First-principles data

When Au4Ba3Ge4 (Immm) is calculated with r²SCAN, the ρ is 8.78 g/cm^3.
When HfLi3S6V2 (C2/m) is calculated with r2SCAN shifted to the HSE06 gap, the theoretical onset energy in excess of the band gap Eg is 0.03 eV, the threshold energy for direct absorption of 10 per micrometer is 1.38 eV, the α at 589 nm (direct transitions only) is 0.00 per μm and the theoretical maximum power conversion efficiency of a 0.5 μm thick solar cell from direct absorption is 26.5 %.